We ran r²SCAN on tetragonal Cu3Ca5 [I4/mcm, #140] and found that its volume per atom is 27 A^3/atom.
When NaSbO3/YAl0.75Ga0.25O3 on NaSbO3(001) is calculated with a dielectric-dependent hybrid with spin–orbit coupling, the valence-band edge of NaSbO3 above that of YAl0.75Ga0.25O3 is -0.737 eV, the computed Eg(NaSbO3) is 3.815 eV and the computed Eg(YAl0.75Ga0.25O3) is 7.609 eV.
We ran r²SCAN and r²SCAN+rVV10 on orthorhombic HfZnBa2S5 [Cmc21, #36] (remark: signs depend on the cell's orientation) and found that its Pockels tensor component r51 (electronic part) is 0.37 pm/V, its Pockels tensor component r13 (electronic part) is 0.31 pm/V, its Pockels tensor component r33 (electronic part) is -0.28 pm/V, its Pockels tensor component r23 (electronic part) is -0.16 pm/V and its Pockels tensor component r42 (electronic part) is -0.18 pm/V.
We ran HSE on a (110)-oriented surface of monoclinic Ga2Cu2Te3S [C2, #5] (Te-terminated, with Ga beneath, from the bulk band edges) and found that its valence band maximum below the vacuum level is 5.3 eV.
We ran r²SCAN+U+rVV10 on a (10-10)-oriented surface of hexagonal RhBr3 [P63/mcm, #193] and found that its γ_surf is 0.1 J/m^2.
When hexagonal Ga2Ti6C [P-62m, #189] is calculated with r²SCAN, the volume per atom is 15 A^3/atom.
We ran r²SCAN+U on CaMgCo2F8 [Cmmm] and found that its Néel transition temperature is 3.4 K, its magnetic ordering temperature in the mean-field approximation is 14 K and its paramagnetic Curie temperature θp is -8.7 K.
When a (0001)-oriented surface of hexagonal Pd2Ge (Pd3Ge2-terminated, with Pd3Ge beneath and, on the other side, Pd3Ge-terminated, with Pd3Ge2 beneath) is calculated with r²SCAN, the mean E_surf is 1.40 J/m^2 and the half the trace of the mean surface stress tensor (tensile positive) is 0.6 N/m.
When MnPtSbO6 [C2/c] (at 300 K) is calculated with r²SCAN+U, the frequency ω at which the normalized cumulative κL reaches 50% is 80 1/cm and the frequency ω at which the normalized cumulative κL reaches 90% is 205 1/cm.
We ran r²SCAN on cubic Be3SiB2 [Ia-3, #206] and found that its volume per atom is 9 A^3/atom.
We ran HISS+SOC on rhombohedral W2N [R-3m, #166] (at 8 GPa) and found that its computed Eg is 0.0 eV.
We ran r²SCAN on monoclinic RhZn2F8 [C2/m, #12] and found that its ⟨q_Bader⟩(Zn) is 1.56 e, its ⟨q_Bader⟩(Rh) is 2.04 e and its ⟨q_Bader⟩(F) is -0.64 e.
We ran r²SCAN+U+rVV10 on monoclinic FeGe2F6 [C2/c, #15] and found that its energy above the convex hull is 155 meV/atom and its density ρ is 4.07 g/cm^3.
When rhombohedral Mo3Fe2Na4O14 [R3m, #160] is calculated with r²SCAN+U, the magnetic moment is 0.0 μB per atom.
When Cl on O's site in Zn2SiO4-III [Pnma] (site 8d at 0.16 0.55 0.8) is calculated with HSE, the (0/+) donor level above the valence band is 4.58 eV and the (0/+) donor level below the conduction band is 0.12 eV.
When an Y monovacancy (VY) in cubic TaYBa2O6 [Fm-3m, #225] (at the chemical potential limit most favorable to the defect) is calculated with r²SCAN with HSE06 band edges (remark: The perfect crystal gains by a distortion that a defect or a carrier set off in another calculation, so it is probably unstable at 0 K, and these numbers are for the undistorted form), the formation energy in the 0 charge state with the Fermi level at the valence band maximum is 4.20 eV, the formation energy in the -1 charge state with the Fermi level at the valence band maximum is 6.15 eV and the formation energy in the -3 charge state with the Fermi level at the valence band maximum is 7.74 eV.